Simulation summary

Mn8FeGe [P21] / r2SCAN / theoretical VBM–CBM gap 0.00 eV